Simulation summary

Q: What does HSE06 give for MgIr₃ [Imm2, #44]?
A: The volume of the unit cell (Z = 2) is 113.5 Å³.

Task: estimate the HSE06 result for Zn2HgIn3P3S3 [Cm].
Answer: volume of the unit cell (Z = 2) 574.5 Å³ and volume per atom 23.94 Å³

Task: estimate the PET-OMAD-S (machine-learned potential) result for ordered Hf₀.₅Zr₀.₅O₂ [Pban, #50].
Answer: unit-cell volume (12 atoms) 131.7 Å³ and volume per atom 10.98 Å³

Task: estimate the LDA result for TaGe [P213].
Answer: unit cell volume 128.6 Å³, number of atoms in the cell 8 and volume per atom 16.07 Å³

Task: estimate the r2SCAN+rVV10 result for Sc₂CuGa₃ [Pmm2, #25].
Answer: cell volume 100.9 Å³ and number of formula units Z 1

Q: What does r2SCAN give for Ag₂MoI₄O₁₄ [C2/c, #15]?
A: The cell volume is 1237 Å³ and the number of formula units Z is 4.

Task: estimate the HSE06 result for ordered AlP₀.₅Sb₀.₅ [R3m, #160].
Answer: unit-cell volume (hexagonal axes) 592.4 Å³ and number of atoms in the cell 24

Task: estimate the mBEEF result for Na₂LuScTe₄ [P2/m, #10].
Answer: unit-cell volume 238.2 Å³ and number of formula units Z 1

Q: What does SevenNet-l3i5 (machine-learned potential) give for fcc Au?
A: The unit cell volume is 72.52 Å³ and the number of atoms in the cell is 4.

Task: estimate the r2SCAN result for WRe₃ [P4₂/mmc, #131].
Answer: unit cell volume 121.3 Å³ and number of atoms in the cell 8

Task: estimate the r2SCAN+rVV10 result for BaAgBi [Pmmn, #59].
Answer: unit cell volume 396.6 Å³ and number of formula units Z 4

Task: estimate the r2SCAN result for Mn₃NiAs [P4̄m2, #115].
Answer: volume of the unit cell (5 atoms) 92.70 Å³